First-principles data

compound & space group & case & functional & remark & result & observed \\
\hline
Ca3Ge0.476Pb0.524O & Pm-3m & random alloy & HSE06 & - & computed gap bowing 0.03 eV & - \\
Fm-3m NdTe (100) on top of Fm-3m LaS (100), lattice match 2 & - & - & r2SCAN+rVV10 & - & work of separation 0.789 J/m²; shortest distance across 3.17 Å; contact potential 0.922 eV & - \\
Ac6IrO12 & R-3 & - & r2SCAN+rVV10 & - & energy of formation -3.11 eV/atom & - \\
trigonal WZrSrO6 & P-31c & - & r2SCAN & - & quadrupole coupling size (O) 0.793 MHz; highest NQR line (O) 0.212 MHz & - \\
Ca3BN3 & P4/mmm & N on B's site & r2SCAN with HSE06 band edges & further charges may be stable & zero phonon line (hole capture at charge -1) 1.08 eV; relaxation energy (hole capture at charge -1) 0.86 eV; mean phonon energy (hole capture at charge -1) 82 meV; lower bound on the Huang Rhys factor (hole capture at charge -1) 10.5; classical barrier to nonradiative capture (hole capture at charge -1) 0.01 eV & - \\
monoclinic MgCu2SiTeSe3 & Cm & temp. 600 K & r2SCAN & - & frequency below which heat is carried in 100 nm grains (50%) 37 cm-1; frequency below which heat is carried in 100 nm grains (90%) 100 cm-1 & - \\
ScAsO4 & Cmmm & - & r2SCAN & doubtful: two programs disagree under PBEsol & mean lattice thermal conductivity at 300 K 22.25 W/(m K); mean lattice thermal conductivity at 300 K with a single isotope of each element 22.27 W/(m K) & - \\
orthorhombic PtNiZr & Cmcm & - & r2SCAN & - & field gradient Vzz (Zr) -4.36 ×10²¹ V/m²; field gradient's asymmetry (Zr) 0.25; quadrupole coupling size (Zr) 18.5 MHz; highest NQR line (Zr) 5.50 MHz; field gradient Vzz (Ni) -3.73 ×10²¹ V/m²; field gradient's asymmetry (Ni) 0.05 & - \\
TaAg8 & I4/mmm & +1.6% biaxial strain in the (001) plane & LDA & - & density of states within about 0.2 eV of the Fermi level 0.665 states/eV per atom & - \\
monoclinic ZrInAuTe3 & P21/m & - & r2SCAN+rVV10 & - & mean Bader charge (Au) -0.38 e; mean Bader charge (In) 0.58 e; mean Bader charge (Zr) 1.76 e; mean Bader charge (Te) -0.65 e & - \\
Pd2Sc2O7 & Fd-3m & at 300 K & r2SCAN & - & lattice thermal conductivity 13 W/(m K); isotopically pure lattice thermal conductivity 13 W/(m K); lattice thermal conductivity in 100 nm grains 6.2 W/(m K); lattice thermal diffusivity 4.7 mm²/s; isochoric heat capacity 2.83 MJ/(m³ K); heat capacity weighted anharmonic linewidth percent of frequency 2.1 & - \\
orthorhombic SnInAuSe3 & Cmcm & - & r2SCAN + SOC & The undoped crystal's own electrons and holes change the coefficient by 10 μV/K or more up to 10¹⁹ per cm³ at 600 K and up to 10¹⁹ at 900 K, and the second set's often at heavier doping and lower temperature too. Those values hang on the gap, and on giving electrons and holes the same relaxation time. r2SCAN usually makes a gap too narrow. HSE06 gives these bands a gap of 0.63 eV & undoped carriers of each sign (300 K) 1.6e+16 per cm³; undoped carriers of each sign (600 K) 1.6e+18 per cm³; undoped carriers of each sign (900 K) 1e+19 per cm³ & - \\
Nb (100) contact to 1L-ZrNCl & - & - & r2SCAN+rVV10 & the sheet didn't stay whole & unrelaxed work of separation 1.166 J/m²; spacing 2.487 Å; work function of the contact 3.752 eV; change of vacuum level on adding the sheet 0.740 eV & - \\
monoclinic SnPbLi2SeS3 & Cm & - & r2SCAN & - & electron density of states mass 1.1 m_e; effective density of conduction states at 300 K 2.8e+19 per cm³; distance to the next conduction band 0.72 eV; hole mass 0.72 m_e; hole density of states mass 2.6 m_e; effective density of valence states at 300 K 1e+20 per cm³ & - \\
tetragonal Ag8Cu4Sr & I4/mmm & - & r2SCAN & - & interband ε2 (0.5 eV) 90; interband ε2 (0.75 eV) 52; interband ε2 (1 eV) 39; interband ε2 (1.25 eV) 22; interband ε2 (1.5 eV) 11; interband ε2 (2 eV) 5.4 & - \\
GaAs0.4375Sb0.5625/In0.0625Ga0.9375As0.6875Sb0.3125 on InP(110) & - & - & HSE06 + SOC & - & electron barrier from the first layer into the second -0.276 eV; hole barrier from the first layer into the second 0.140 eV; computed first layer's gap 0.695 eV; computed second layer's gap 0.559 eV & - \\
tetragonal Al4Pt3IrSr2 & P-4m2 & - & r2SCAN & - & bulk modulus 111 GPa & - \\
monoclinic Cu5Ba2F14 & C2/c & - & r2SCAN & - & percent change of axes for 1 percent of volume (a) 0.44; percent change of axes for 1 percent of volume (b) 0.07; percent change of axes for 1 percent of volume (c) 0.46 & - \\
orthorhombic IrHfOH2 & Pmmn & - & a learned potential, on a structure that the potential relaxed and DFT didn't & - & volume by a learned potential, on a structure that it relaxed and DFT didn't 9.83 Å³ per atom; formation energy by a learned potential, on a structure that it relaxed and DFT didn't -1.201 eV per atom; energy above rivals by a learned potential, on a structure that it relaxed and DFT didn't 247 meV per atom & - \\
rhombohedral In2AgBa & R3m & - & PET-OMAD-S (machine-learned potential) & - & lowest optical phonon at the zone centre (negative if imaginary) 62.30 cm⁻¹ & - \\
monoclinic AlCa3N3 & P21/c & free holes & r2SCAN + SOC & The holes are so heavy that they may hop rather than move in bands, which the calculation assumes & Seebeck coefficient at 300 K (doping 1e+18 per cm³) 743 μV/K; Seebeck coefficient at 300 K (doping 1e+19 per cm³) 544 μV/K; Seebeck coefficient at 300 K (doping 1e+20 per cm³) 347 μV/K; Seebeck coefficient at 300 K (doping 1e+21 per cm³) 156 μV/K & - \\
rhombohedral ScMgS2 & R-3m & - & BEEF-vdW & - & resistivity times mean free path, ρλ (in the basal plane) 12.55 10⁻¹⁶ Ω m²; resistivity times mean free path, ρλ (along c) 36.19 10⁻¹⁶ Ω m² & - \\
amorphous MgAl2O4 & - & Nb on Al's site, mean over sites & HSE06 & this method failed its lab check; a learned potential made the glass & effective correlation energy U (charge +1) 0.93 eV; effective correlation energy U (charge 0) 0.76 eV & - \\
YAgAu2 & Pmmn & - & r2SCAN & metallic, and in good metals electrons carry most of the heat & bulk over shear modulus 5.28; longitudinal sound speed 3.22 km/s; transverse sound speed 1.25 km/s; mean sound speed 1.42 km/s; Debye temperature 156 K; minimum lattice thermal conductivity 0.43 W/(m K) & - \\
hexagonal BiCa3N & P63/mmc & - & r2SCAN shifted to the HSE06 gap + SOC & - & refractive index at long wavelengths 3.15; electronic permittivity 9.90; refractive index at 589 nm 3.52; birefringence at long wavelengths 0.335; birefringence at 589 nm 0.253; onset of direct absorption at 1 per μm 0.90 eV & - \\
Li2BaGeO4 & I-42m & (100) surface, 10.8 Å film & PBEsol & - & surface electron affinity 2.83 eV & - \\
tetragonal CuNa2KH4 & I-4 & - & r2SCAN & - & computed band gap 1.84 eV & - \\
monoclinic PaIn2Br4Cl2 & C2/m & - & r2SCAN+rVV10 & - & electron mass (along b) 3.7 m_e; electron mass (at 13° from a) 7.8 m_e; electron mass (at 13° from the normal to the ab plane) 14 m_e & - \\
anatase TiO2 & I41/amd & carbon-on-oxygen substitution & r2SCAN with HSE06 band edges & further charges may be stable & zero phonon line (hole capture at charge -2) 2.65 eV; relaxation energy (hole capture at charge -2) 0.72 eV; mean phonon energy (hole capture at charge -2) 75 meV; lower bound on the Huang Rhys factor (hole capture at charge -2) 9.7; classical barrier to nonradiative capture (hole capture at charge -2) 1.28 eV; emission peak if radiative (hole capture at charge -2) 1.92 eV & - \\
monoclinic Pd3Mg9Y & C2/m & - & r2SCAN & - & interband ε2 (3 eV) 8.5; interband ε2 (5 eV) 3.3 & - \\
cementite (Fe3C) & - & (001) facet & r2SCAN & - & work function 4.51 eV & - \\
MnAl(HPO4)2(OH)·6H2O & P-1 & - & r2SCAN+U+rVV10 shifted to the HSE06 gap & - & refractive index at long wavelengths 1.54; electronic permittivity 2.36; refractive index at 589 nm 1.55; birefringence at long wavelengths 0.020; birefringence at 589 nm 0.021; Abbe number 85 & refractive index = 1.511 (sinkankasite, at 589 nm, least principal value) \\